DFT results

Pb2Hf3C2 (P-6m2) was studied in r²SCAN, where its conventional cell volume equals 259.4 Å³ and its number of formula units Z equals 2.
lanthanum orthoferrite (P3m1) was studied in GGA-PBE, where its conventional cell volume (Z = 1) equals 71.71 Å³.
MoWMnO6 (Pc) was studied in r2SCAN+U, where its conventional cell volume equals 208.3 Å³ and its number of atoms in the cell equals 18.
Within GGA-PBE, open-framework Si (Si24) (Cmcm) is found to have a conventional cell volume (24 atoms) of 528.2 Å³.